| compound | space group | theory | energy above the convex hull [meV atom⁻¹] | E_coh [eV/atom] | DOS at the Fermi level [per eV per atom] | Sommerfeld parameter γ from the bare DOS at EF [mJ/(mol K²)] | mass density [g/cc] | spin-orbit-corrected formation energy per atom [eV/atom] |
|---|---|---|---|---|---|---|---|---|
| MgPtCuAu | Pmmm | r²SCAN | 2 | 4.17 | 0.19 | 1.76 | 13.37 | -0.488 |